Calculated properties

PET-OMat-S (machine-learned potential) run on Co4NiIrCu2 (P2/m, #10) finished: unit-cell volume = 93.62 Å³, number of formula units Z = 1
r2SCAN meta-GGA run on Li2BaSnSTeSe2 (Cm, #8) finished: cell volume = 450.8 Å³, number of formula units Z = 2
GGA-PBEsol run on TaNb2Sb3 (I41md) finished: unit cell volume (Z = 4) = 496.4 Å³
r2SCAN meta-GGA run on ZnCd3As8 (P-3m1) finished: cell volume = 255.6 Å³, number of formula units Z = 1, volume per atom = 21.30 Å³
r2SCAN+rVV10 run on TaNbP2 (Cm, #8) finished: volume of the unit cell = 254.4 Å³, number of formula units Z = 4
GGA-PBEsol run on IrO2 (iridium(IV) oxide) (P42/mnm, #136) finished: unit cell volume (6 atoms) = 63.32 Å³
r2SCAN+rVV10 run on RbCdBr2F (P21/m, #11) finished: conventional cell volume (10 atoms) = 271.7 Å³, volume per atom = 27.17 Å³
optPBE-vdW run on Ba2SrNAs (P4/mmm, #123) finished: unit cell volume = 152.2 Å³, number of formula units Z = 1
SevenNet-l3i5 (machine-learned potential) run on PdBi2 (Pa-3, #205) finished: volume of the unit cell (12 atoms) = 315.7 Å³
GGA-PBEsol run on CaCdCo5Zn5 (P3m1) finished: cell volume V = 171.6 Å³, number of atoms in the cell = 12
r2SCAN meta-GGA run on ThCr2Si2-type LaCo2Si2 finished: unit cell volume = 160.4 Å³, number of formula units Z = 2, volume per atom = 16.04 Å³
mBEEF run on HfTiAuCu (P4mm, #99) finished: unit cell volume (Z = 1) = 65.43 Å³